[r2SCAN] Ni-doped Mo at 550 K: ΔG_seg (bulk → GB) = -1.384 eV, grain boundary segregation energy for the lowest-energy site = -1.748 eV, solute misfit volume = -4.251 Å3
[r²SCAN+rVV10 shifted to the HSE06 gap] rhombohedral Li2MgHgI6 (space group R3): refractive index extrapolated to infinite wavelength = 2.14, optical permittivity ε_opt = 4.58, refractive index at 589 nm = 2.26, long-wavelength birefringence = 0.209, optical anisotropy Δn (589 nm) = 0.277, direct absorption edge (α = 1 μm⁻¹) = 2.85 eV
[HSE06] orthorhombic RaHgF5 (space group Immm): computed lowest direct bandgap = 1.24 eV
[r2SCAN] orthorhombic SrAgZn2Sn (space group Imm2): unscreened plasma frequency = 5.25 eV, Fermi-surface rms average of vF = 8.12 ×10⁵ m/s, product of resistivity and mean free path = 15.5 ×10⁻¹⁶ Ω m², lowest Drude plasma frequency = 4.71 eV, ωp,max = 6.05 eV, ρ × λ (best axis) = 13.3 ×10⁻¹⁶ Ω m²
[r2SCAN] Cu3ZnW4O16 (space group P1): effective electron mass at 11° to the a* axis = 9.7 m0, electron effective mass along a direction 25° from [01−1] = 27 m0
[r²SCAN with HSE06 band edges] Bi3Ga5O12 (space group Ia-3d), Ga on Bi's site, in the growth that favours it most (remark: further charges may be stable): E_form at the VBM (q = 0) = 1.78 eV, E_form at the VBM (q = -1) = 5.25 eV, E_form at the VBM (q = -2) = 8.22 eV
[r2SCAN] rhombohedral B2Se3(0001) (space group R32): surface energy γ = 0.01 J/m^2
[PET-OMat-S (machine-learned potential)] trigonal Na2YScS4 (space group P-3m1): GH = 24.77 GPa, VRH-averaged elastic modulus E = 63.37 GPa, C11 = 103.7 GPa, C12 = 29.11 GPa, C13 = 21.54 GPa, C33 = 82.51 GPa